DFT results

r2SCAN meta-GGA run on BaIn4Ga (space group Cmcm) finished: ρ × λ (worst axis) = 20.9 ×10⁻¹⁶ Ω m²